La2Sn2O7 in Fd-3m, electrons by r2SCAN + SOC => peak thermoelectric power factor per relaxation time at 300 K 2.5 ×10¹⁰ W/(m K² s), peak thermoelectric power factor per relaxation time at 600 K 6.8 ×10¹⁰ W/(m K² s), peak thermoelectric power factor per relaxation time at 900 K 12 ×10¹⁰ W/(m K² s)
cubic Y4Rh7Sn6 in Im-3m by DFT-r2SCAN => cell volume per atom 19.6 Å^3/atom
trigonal RbBiSnBr6 in P312 by r2SCAN+rVV10 shifted to the HSE06 gap => real part of the refractive index at 589 nm with the electric field perpendicular to c 2.16, refractive index for 589 nm light polarised parallel to the c-axis 2.13
orthorhombic Ti2GeSi3 in Pmmn by DFT-r2SCAN => average linear CTE at 1000 K 11.0 ppm/°C, average linear CTE at 1300 K 11.1 ppm/°C
ZnCrFeO4 in Fd-3m, configurationally random alloy by r2SCAN+U => ΔHf -1.98 eV/atom
Cs4KMg3F12 in Im-3m by DFT-r2SCAN => Im ε_inter at ħω = 0.5 eV 1.5, Im ε_inter at ħω = 0.75 eV 0.55, Im ε_inter at ħω = 1 eV 0.33, Im ε_inter at ħω = 1.25 eV 0.25, Im ε_inter at ħω = 1.5 eV 0.14, Im ε_inter at ħω = 2 eV 0.02
amorphous zinc indium tin silicon oxide (Zn0.55In0.16Sn0.15Si0.14O1.37) by r2SCAN+rVV10 (remark: a learned potential made the glass; this method failed its lab check; its conductivities tend to be low) => AF thermal conductivity at 600 K 0.799 W/m-K
trigonal Zr3InCN in P-3m1 by DFT-r2SCAN => shear modulus μ 95.7 GPa, elastic modulus 238 GPa, negative ratio of transverse to axial strain 0.24, theoretical density 7.11 g/cm3, B 155 GPa, universal elastic anisotropy index 0.08
monoclinic Ag2ZnCoF6 in P21/c by r2SCAN+U => effective hole mass along the ab-plane normal 34 m0
beta-cristobalite SiO2 in I-42d, ε_biax = -0.8% in the (001) plane by HSE06+BSE => electron–hole binding energy of the lowest direct excitonic state 1.374 eV, BSE refractive index at 589 nm 1.555 [experiment: unstrained SiO2 (amorphous, silica glass): refractive index 1.459 (fibre); unstrained SiO2 (α-quartz, P3121): exciton binding energy 0.6 eV (single crystal, approximate, absorption edge minus first exciton peak)]
monoclinic AuSbO3 in C2/m, hole carriers by r2SCAN + SOC (remark: The undoped crystal's own electrons and holes change the coefficient by 10 μV/K or more up to 10²⁰ per cm³ at 300 K, up to 10²⁰ at 600 K and up to 10²¹ at 900 K, and the second set's often at heavier doping and lower temperature too. Those values, of which some even have their sign reversed, hang on the overlap, and on giving electrons and holes the same relaxation time. r2SCAN can close a real gap. HSE06 gives these bands a gap of 0.44 eV) => peak thermoelectric power factor per relaxation time at 300 K 3.8 ×10¹⁰ W/(m K² s), peak thermoelectric power factor per relaxation time at 600 K 10 ×10¹⁰ W/(m K² s), peak thermoelectric power factor per relaxation time at 900 K 16 ×10¹⁰ W/(m K² s)
monoclinic Na3GdBr6 in P21/c by r2SCAN+rVV10 (remark: without LO-TO splitting) => highest-frequency Γ mode without LO–TO splitting 191 1/cm